First-principles data

crystal; space group; functional; remark; result
Mo3 Nb5; P4/mmm, No. 123; PBEsol; -; "lowest optical phonon frequency at Γ (imaginary shown as negative) 59.20 1/cm; ρ_ab (phonon-limited, 300 K) 5.884 uOhm cm; phonon-limited electrical resistivity ρ_c at 300 K 8.511 uOhm cm; electron-phonon coupling constant λ 0.338; electron mean free path λ (300 K) 10.94 nm"
Mg2MoO4(SeO3); P21; r²SCAN; -; calculated bandgap 4.32 eV
a-HfO₂-Al₂O₃-ZrO₂ (molar ratio 74.9:17:8.2); -; r²SCAN+rVV10; a learned potential made the glass; mass density 7.76 g/cm3
Ca2Pt7; R-3m; r²SCAN; -; "N(E_F) with SOC 0.46 per eV per atom; cohesive energy with SOC 5.19 eV/atom"